Simulation summary

Crystal  Symmetry  Theory  Result
trigonal Sn3C2Si3  P3m1, No. 156  WC  volume of the unit cell (8 atoms) 145.0 Å³
monoclinic SnHfSi2O7  C2, No. 5  optB88-vdW  volume of the unit cell 284.5 Å³; number of atoms in the cell 22; volume per atom 12.93 Å³